First-principles data

When the Nb-Sn-Pb compound Nb6SnPb [Pm-3] is calculated with r²SCAN+rVV10, the conventional cell volume (Z = 1) is 150.0 Å³ and the volume per atom is 18.75 Å³.
When Ge2SnTe3 [P3m1] is calculated with r²SCAN+rVV10, the cell volume V (6 atoms) is 172.3 Å³ and the volume per atom is 28.72 Å³.